DFT results

Formula & Space group & Case & Theory & Remark & Result \\
\hline
ScMgRh2Ga2 & P-3m1 & - & DFT-r2SCAN & - & E_above_hull 61 meV atom⁻¹; cohesive energy (E_coh) 4.45 eV per atom; density of states at the Fermi energy 0.25 per eV per atom; Sommerfeld constant without mass enhancement 3.54 mJ/(mol K²); density 7.28 g/cc \\
CaCo5 & P6/mmm & +2.4% shear strain between [11-20] and [1-100] & PBEsol+DMFT & - & Sommerfeld parameter γ 117.72 mJ/(mol K²) \\
TaVPt2 & P4/mmm & - & DFT-r2SCAN & - & E_above_hull 19 meV atom⁻¹; cohesive energy (E_coh) 6.67 eV per atom; density of states at the Fermi energy 0.68 per eV per atom; Sommerfeld constant without mass enhancement 6.40 mJ/(mol K²); density 17.02 g/cc; ΔEf with SOC -0.668 eV per atom \\
YNi3P2 & C2/m & - & DFT-r2SCAN & - & E_above_hull 57 meV atom⁻¹; cohesive energy (E_coh) 5.08 eV per atom; density of states at the Fermi energy 0.67 per eV per atom; Sommerfeld constant without mass enhancement 9.48 mJ/(mol K²); density 6.72 g/cc \\
InIrO4 & P21/c & - & DFT-r2SCAN & - & E_above_hull 24 meV atom⁻¹; cohesive energy (E_coh) 4.70 eV per atom; density of states at the Fermi energy 0.16 per eV per atom; Sommerfeld constant without mass enhancement 2.28 mJ/(mol K²); density 8.74 g/cc; ΔEf with SOC -1.242 eV per atom \\
YCuOSe & P4/nmm & - & DFT-r2SCAN & - & CV at 50 K 30.8 J/(mol K); CV at 100 K 57.6 J/(mol K); CV at 200 K 80.0 J/(mol K); CV at 298 K 89.2 J/(mol K); CV at 600 K 96.8 J/(mol K); CV at 1000 K 98.8 J/(mol K) \\
TaWGeOx glass (Ta:W:Ge = 56:25:19) & - & - & r2SCAN+rVV10 & a learned potential made the glass & vibrational entropy S_vib at 300 K 2.43 k_B per atom; zero-point energy 74.3 meV atom⁻¹ \\
Cu16Zn8Sn7CS32 & Cm & - & r2SCAN, harmonic & - & high-to-low edge ratio of the lowest-lying vibrational band gap at the r2SCAN level (1 if no gap opens) 1.25; r2SCAN zero-point vibrational energy 38.2 meV atom⁻¹; lattice vibrational entropy (r2SCAN, T = 298 K) 1984 J/(mol K) \\